Computed values

With r2SCAN, we obtain for In3Ga3Sn (R-3) a V_zz at the In nucleus of 4.74 ×10²¹ V/m², an asymmetry parameter of the electric field gradient at In of 0.43, an In quadrupolar coupling constant C_Q (absolute value) of 88.6 MHz, a highest nuclear quadrupole resonance frequency of indium of 14.5 MHz, a V_zz at the Ga nucleus of 3.60 ×10²¹ V/m² and an asymmetry parameter of the electric field gradient at Ga of 0.40.
Calculations on La4Mg3Co2 (P2/m) with r2SCAN yield an elastic constant C11 of 48.9 GPa, an elastic constant C12 of 32.8 GPa, an elastic constant C13 of 27.8 GPa, an elastic constant C22 of 52.3 GPa, an elastic constant C23 of 27.8 GPa and an elastic constant C33 of 45.2 GPa.
With r2SCAN, we obtain for ThFe4Co (P-6m2) a net magnetic moment μ of 1.8 μB per atom.
With r2SCAN+rVV10, we obtain for VAu3 (P4/mmm) a formation energy of -0.1 eV/atom.
Calculations on SrMn(PO4)2 (P-3) with r2SCAN+U yield a magnetic moment on the manganese atom of 2.60 Bohr magnetons.
Calculations on Ba2Ag2US5 (C2/m) with r2SCAN+rVV10 shifted to the HSE06 gap yield a computed energy difference ΔE (absorption onset minus band gap) of 0.25 eV, a direct absorption edge (α = 10 μm⁻¹) of 3.31 eV, an optical absorption coefficient for vertical transitions at a wavelength of 589 nm of 0.00 per μm and a photovoltaic efficiency limit of a 0.5 μm film from direct optical transitions of 15.1 %.
Calculations on LaPt (Pnma) with r2SCAN yield a formation energy of -1.3 eV/atom. In experiments on LaPt (Cmcm), the formation enthalpy is -199 kJ/mol (298 K, high temperature calorimetry).
Calculations on InAs0.625Sb0.375/In0.0625Ga0.9375Sb on GaSb(001) with HSE06 + spin-orbit coupling (remark: a layer has next to no gap) yield a conduction band lineup (In0.0625Ga0.9375Sb measured from InAs0.625Sb0.375) of 0.679 eV, a valence band lineup (InAs0.625Sb0.375 measured from In0.0625Ga0.9375Sb) of -0.201 eV, a computed bandgap of InAs0.625Sb0.375 of 0.022 eV and a computed bandgap of In0.0625Ga0.9375Sb of 0.499 eV.
With r2SCAN, we obtain for potassium manganate(VII) (Pnma) a V_zz at the K nucleus of 1.29 ×10²¹ V/m², an asymmetry parameter of the electric field gradient at K of 0.57, a K quadrupolar coupling constant C_Q (absolute value) of 1.88 MHz, a highest nuclear quadrupole resonance frequency of potassium of 0.989 MHz, a V_zz at the Mn nucleus of -0.34 ×10²¹ V/m² and an asymmetry parameter of the electric field gradient at Mn of 0.01.
With HSE06 + spin-orbit coupling, we obtain for holes in Ca3PN (Pm-3m) a S (900 K, doping 1e+18 cm⁻³) of 619 μV K⁻¹, a S (900 K, doping 1e+19 cm⁻³) of 422 μV K⁻¹, a S (900 K, doping 1e+20 cm⁻³) of 232 μV K⁻¹ and a S (900 K, doping 1e+21 cm⁻³) of 87 μV K⁻¹.
Calculations on MoPt2Pd2 (C2/m) with MACE-MPA-0 (machine-learned potential) yield a formation energy of -0.2 eV/atom.
Calculations on Ba3ZnIrO6 (C2/c) with r2SCAN yield a cell volume per atom of 16 Å³/atom.
With r2SCAN, we obtain for ThAgAsO (P4/nmm) a computed electronic band gap of 0.2 eV.
Calculations on LaTiNO2 (I212121) with MACE-MPA-0+D3(BJ) (machine-learned potential) yield a formation energy of -2.9 eV/atom.
With BEEF-vdW, we obtain for Cd3S2Se (P63mc) a cell volume per atom of 28 Å³/atom.
Calculations on ordered SrMg0.5Zn1.5 (Imm2) with r2SCAN yield a CIELAB lightness L* of 87, a CIE a* of -3, a b* of 7 and a C* (CIELAB color) of 8.